DFT results

We ran DFT (r2SCAN) on Sr2Pd2CuGe3 (strontium palladium copper germanide) (#6) and found that its unit cell volume is 167.6 Å³ and its number of atoms in the cell is 8.